| compound | symmetry | method | total spin moment [μB per formula unit] |
|---|---|---|---|
| tetragonal As₂Ir₂Th | P4/nmm | PBE | 0.00 |